Calculated properties

ZnNi<sub>4</sub>Mn<sub>7</sub>F<sub>24</sub> [P312] was studied in r2SCAN+U, where its unit-cell volume equals 433.8 Å³, its number of formula units Z equals 1 and its volume per atom equals 12.05 Å³.

Ag<sub>7</sub>Au [C2/m] was studied in GFN1-xTB (tight binding), where its unit-cell volume (16 atoms) equals 304.2 Å³.

Sr<sub>3</sub>O<sub>2</sub>(SO<sub>4</sub>) [P-1] was studied in r2SCAN meta-GGA, where its unit-cell volume (80 atoms) equals 1175 Å³ and its volume per atom equals 14.69 Å³.

Within DFT (PBEsol), Cs<sub>2</sub>AcLaSe<sub>4</sub> [P2/m] is found to have a unit-cell volume (8 atoms) of 289.1 Å³.

R8 germanium was studied in GFN1-xTB (tight binding), where its unit-cell volume (hexagonal axes, 24 atoms) equals 538.2 Å³.

Within PET-OMat-S (machine-learned potential), In2AsSb [Cm] is found to have a unit-cell volume of 265.1 Å³ and a number of formula units Z of 2.

CsKHg<sub>2</sub>F<sub>6</sub> [P4/mmm] was studied in r2SCAN meta-GGA, where its unit-cell volume equals 188.1 Å³ and its number of formula units Z equals 1.

WNiCu [Cmmm] was studied in DFT (PBEsol), where its unit-cell volume equals 150.2 Å³, its number of atoms in the cell equals 12 and its volume per atom equals 12.52 Å³.

Al<sub>4</sub>GaAsSb<sub>4</sub> [Cm] was studied in DFT (PBEsol), where its unit-cell volume equals 557.6 Å³, its number of formula units Z equals 2 and its volume per atom equals 27.88 Å³.

AlB<sub>2</sub>P<sub>3</sub> [Cmcm] was studied in DFT-LDA, where its unit-cell volume equals 411.8 Å³ and its number of formula units Z equals 4.

BaCaGa6SiGe [Amm2] was studied in r2SCAN meta-GGA, where its unit-cell volume (20 atoms) equals 425.2 Å³ and its volume per atom equals 21.26 Å³.

GaAlP2 [R3m] was studied in DFT (PBE), where its unit-cell volume (hexagonal axes, 12 atoms) equals 250.3 Å³.

GaAl<sub>3</sub>P<sub>2</sub>S<sub>3</sub> [P2<sub>1</sub>] was studied in r2SCANh, where its unit-cell volume (Z = 2) equals 387.0 Å³ and its volume per atom equals 21.50 Å³.

Within PET-OMAD-S (machine-learned potential), NiRhAl<sub>2</sub> [P4/mmm] is found to have a unit-cell volume of 50.17 Å³ and a number of atoms in the cell of 4.

Within r2SCAN meta-GGA, HgBeTe2 [I-42d] is found to have a unit-cell volume of 450.6 Å³ and a number of atoms in the cell of 16.

Within PET-OMAD-S (machine-learned potential), moncheite (platinum ditelluride) is found to have a unit-cell volume (Z = 1) of 73.39 Å³.